With r2SCAN, we obtain for Sc2PdIn (P4/mmm) an electron occupation of the 5p subshell per indium atom of 2.5 and a centre of gravity of the occupied In 5p states with respect to the Fermi energy of -2.54 eV.
With r2SCAN+D3(BJ), we obtain for AlInGa2S4Se2 (P1) a hole effective mass (harmonic mean over directions) of 0.915 mₑ.
With PBEsol, we obtain for Rb3NbSe3Te (Cm) (Cm-ordered, unlike-pair fraction 53%) an energy relative to the R3m ordering of 0.000 meV per atom.
Calculations on interstitial H in Bi3In5S12 (C2/m) with HSE06 (remark: further charges may be stable) yield a (+/-) transition level above the valence band of 2.05 eV and a (+/-) transition level below the conduction band of 0.04 eV.
With r2SCAN, we obtain for ZrCuSiAs-type LaMnAsO (for T = 600 K) a cutoff frequency for 50% of the phonon heat transport in 100 nm grains of 76 1/cm and a cutoff frequency for 90% of the phonon heat transport in 100 nm grains of 323 1/cm.
With r2SCAN+rVV10, we obtain for monolayer MoSTe stacked on monolayer PbI2 an E_bind of 12.0 meV/Å², an interlayer separation of 3.85 Å and an interfacial dipole of 0.0122 eV.
Calculations on CsZnInAs2 (C2/m) with r2SCAN+rVV10 yield a mean Bader basin volume V_Bader of Cs of 39.7 Å3, a mean Bader basin volume V_Bader of Zn of 15.8 Å3, a mean Bader basin volume V_Bader of In of 23.2 Å3 and a mean Bader basin volume V_Bader of As of 34.5 Å3.
Calculations on Sr2CuAu3Ga4 (P-4m2) with r2SCAN yield an ε′(633 nm) of -13 and an imaginary part of the dielectric constant at a wavelength of 633 nm of 19.
Calculations on Al2B3N5 (R3m) (under biaxial strain of -0.75% in the (0001) plane) with r2SCAN yield a (0001) out-of-plane strain of 0.176 %.
Calculations on LaPd4Cu (P-6m2) with r2SCAN yield a N(E_F) of 0.45 per eV per atom.
With r2SCAN with HSE06 band edges, we obtain for a magnesium-on-silicon antisite defect in orthoenstatite MgSiO3 (Wyckoff position 8c at (0.2, 0.03, 0.84), growth conditions giving the defect its lowest formation energy) a formation energy with the Fermi level at midgap of 2.10 eV.
With LDA, we obtain for hexagonal GeO2 (under biaxial strain of +3% in the (0001) plane) a static k value of 6.5. Experiment gives unstrained GeO2 (phase not stated) a static permittivity of 7.44 (in the basal plane, 298 K, infrared).
Calculations on free carriers (electrons) in CsAg3Se2 (C2/m) with r2SCAN+SOC (remark: The undoped crystal's own electrons and holes change the coefficient by 10 μV/K or more up to 10¹⁸ per cm³ at 600 K and up to 10¹⁹ at 900 K, and the second set's often at heavier doping and lower temperature too. Those values hang on the gap, and on giving electrons and holes the same relaxation time. r2SCAN usually makes a gap too narrow. HSE06 gives these bands a gap of 0.94 eV) yield a S at carrier concentration 1e+19 cm⁻³ and T = 900 K of -237 uV/K.
With HSE06, we obtain for NaNbO2F2 (P21/c) a computed energy band gap of 5.05 eV.
Calculations on positive charge carriers (holes) in B2AsP (I-42d) with r2SCAN+SOC yield a max. power factor/τ (T = 300 K) of 11 ×10¹⁰ W/(m K² s), a max. power factor/τ (T = 600 K) of 36 ×10¹⁰ W/(m K² s) and a max. power factor/τ (T = 900 K) of 67 ×10¹⁰ W/(m K² s).
Calculations on ZnCoTeO6 (P-31c) (for T = 600 K) with r2SCAN+U yield a cubic force at classical thermal amplitudes (% of harmonic) of 19, a 100 × τ_4ph⁻¹/τ_total⁻¹ for heat-carrying modes of 13 and a wave-like tunneling share of κ_L in percent of 15.
Calculations on SrCoRhP2 (I-4m2) with r2SCAN yield a mean Bader basin volume V_Bader of Sr of 18.4 Å3, a mean Bader basin volume V_Bader of Co of 12.1 Å3, a mean Bader basin volume V_Bader of Rh of 17.2 Å3 and a mean Bader basin volume V_Bader of P of 20.4 Å3.
Calculations on Cu2MgGeTe4 (I-42m) with r2SCAN yield a formation energy per atom of -0.34 eV atom⁻¹.
With WC, we obtain for a cadmium substitutional on lithium in LiMgH3 (R-3) (1/8 substitution) a computed largest energy gap near the Fermi level of 2.542 eV and a computed energy of the lowest unoccupied state relative to the highest occupied state of 0.000 eV.
Calculations on Li2CeHgSe4 (P2/m) with r2SCAN yield an effective mass of electrons along the crystallographic b axis of 14 mₑ.
With r2SCAN, we obtain for Cu5Mn2O10 (P-1) a Néel temperature of 209 K, a magnetic transition temperature from mean-field theory (MFT) of 346 K and a Curie-Weiss temperature θ_CW of -263 K.
Calculations on K2Na3H5 (C2/m) with PBEsol+D3 yield a computed min. direct gap of 3.233 eV.
Calculations on a film of anti-PbCl2-type Cs2S(001) on ilmenite-type CaSnO3(10-14) with r2SCAN+rVV10 with HSE06 band edges yield a valence band offset of the film with respect to the substrate of 2.06 eV and a conduction band offset of the film with respect to the substrate of 0.471 eV.
Calculations on the (001) orthorhombic BaNb2O6 surface (C2221) (outermost layer Ba2O2, subsurface 3 O, from the bulk band edges) with HSE06 yield a conduction band minimum below the vacuum level of 1.39 eV.
With r2SCAN, we obtain for the sulfur-nitrogen pair (S_Ge–N_Ge) in Ge a pairing energy (N_Ge[0] + S_Ge[+] ⇌ (N_Ge–S_Ge)[+], positive = bound) of 2.07 eV.
With r2SCAN, we obtain for chalcopyrite GaAlAs2 (for T = 300 K) a lattice thermal conductivity of 40 W/mK, an isotopically pure κ_ph of 40 W/mK, a lattice thermal conductivity at a crystallite size of 100 nm of 12 W/mK, a thermal diffusivity due to phonons of 24 mm²/s, a constant-volume heat capacity of 1.64 MJ/(m³ K) and a heat-capacity-weighted phonon–phonon linewidth in per cent of frequency of 0.35. As measured, Al0.5Ga0.5As (alloy, F-43m) has a thermal conductivity of 11 W/(m K) (alloy).
With r2SCAN, we obtain for Mg3Ta6O11 (P-3m1) a shear modulus μ of 101 GPa and a Young's modulus of elasticity of 260 GPa.
Calculations on HfAu6Zn5 (P2/m) with r2SCAN yield an unscreened free-carrier plasma energy ħω_p of 5.51 eV, a lowest of the three principal unscreened plasma energies of 4.32 eV, a ħω of the lowest plasmon of 11.99 eV, a plasmonic figure of merit −ε′/ε″ at 633 nm of 0.62, a total solar absorptance of an opaque surface of 27 % and a VLT (10 nm film) of 19 %.
Calculations on Ag5CoF8 (I-4) with HSE06 yield a highest Co on-site moment magnitude within atom-centered spheres of 2.65 μB, a highest Ag on-site moment magnitude within atom-centered spheres of 0.57 μB and a highest F on-site moment magnitude within atom-centered spheres of 0.10 μB.
With r2SCAN, we obtain for SrCaGa4O8 (Imm2) a shear modulus μ of 42 GPa and a Young's modulus of elasticity of 110 GPa.
With r2SCAN, we obtain for Be replacing Ge or Si at the interface between Ge and the Si(001) substrate (impurity sheet density 0.84×10¹⁴ cm⁻²) a solute segregation energy ΔE_seg referenced to a bulk-like site in Si of -1.15 eV and a solute segregation energy ΔE_seg referenced to a bulk-like site in Ge of 0.23 eV.
With SevenNet-0 (machine-learned potential), we obtain for KLiNb2Se6 (R3) a formation energy per atom of -0.90 eV atom⁻¹.